At the PBEsol level, the scandium gold silicide ScAuSi (P-62m) shows a volume of the unit cell (Z = 3) of 152.4 Å³ and a volume per atom of 16.94 Å³. At the PBEsol level, NbWMo2Si2Ge6 (Imm2) shows a cell volume V (Z = 2) of 353.9 Å³. According to HSE06, La6NiAl4SiO18 (I4/mmm) has a volume of the conventional unit cell of 649.2 Å³ and a number of formula units Z of 2. According to r2SCAN, the strontium cadmium oxide Sr4CdO5 (I4/mmm) has a conventional cell volume of 327.3 Å³ and a number of formula units Z of 2.